1. Rb2NaVO4 [P-421m]: r2SCAN meta-GGA cell volume V 307.8 Å³, number of formula units Z 2
2. MoInO [P-1]: r2SCAN meta-GGA cell volume V 506.7 Å³, number of formula units Z 10
3. GeTe [P-6m2]: PET-OMAD-S (machine-learned potential) cell volume V 51.50 Å³, number of formula units Z 1, volume per atom 25.75 Å³
4. Ag3Sr7 [P6_3mc]: r2SCAN meta-GGA cell volume V (20 atoms) 813.8 Å³